1. OsOF3 (space group Cmcm, no. 63), ultrathin sheet, 1 layer: rev-vdW-DF2 cleavage energy 0.43 J/m2